formula; space group; theory; volume of the unit cell [Å³]; number of formula units Z; volume per atom [Å³]
orthorhombic Pt3Co2V3; Pmmm; r²SCAN; 106.2; 1; 13.28